DFT results

HSE06 run on MgMoO₄·H₂O (space group P1̄), substitutional N impurity at the O site (N(O)), site 2i at 0.41 0.03 0.22 finished: transition level above valence band (+1/-1) = 3.01 eV, transition level below conduction band (+1/-1) = 2.69 eV